DFT results

crystal  space group  method  result
triclinic CuAlMo2O8  P-1  r²SCAN  unit-cell volume 238.7 Å³; number of atoms in the cell 12; volume per atom 19.89 Å³
orthorhombic Al4TiSnO10  Amm2  GGA-PBEsol  unit cell volume (32 atoms) 338.9 Å³; volume per atom 10.59 Å³
trigonal Sr3Te2S  P-3m1  r2SCAN+rVV10  conventional cell volume (Z = 1) 201.1 Å³
monoclinic NaScTi2O6  P21/m  r²SCAN  cell volume V 207.6 Å³; number of formula units Z 2
monoclinic KNi2TeO6  P21  GGA-PBE  conventional cell volume (Z = 2) 306.6 Å³
monoclinic MnGeO2  C2/c  r2SCAN+U  volume of the conventional unit cell 211.2 Å³; number of atoms in the cell 16
tetragonal LaB12Si  P4/mmm  MACE-MPA-0 (machine-learned potential)  volume of the conventional unit cell (14 atoms) 144.0 Å³
triclinic YBiCoO4(O2)  P-1  r2SCAN+U+rVV10  cell volume 432.0 Å³; number of atoms in the cell 36
monoclinic HfTaNbSi6  P2  WC  cell volume V 134.1 Å³; number of atoms in the cell 9
trigonal La3ScS6  P3m1  PET-OMAD-S+D3(BJ) (machine-learned potential)  unit-cell volume 231.5 Å³; number of formula units Z 1; volume per atom 23.15 Å³
orthorhombic ZrSnS2Se2  Pmn21  rVV10  unit cell volume (Z = 2) 304.6 Å³
As2Te10Cl4  P1  r2SCAN+D4  cell volume 566.1 Å³; number of atoms in the cell 16; volume per atom 35.38 Å³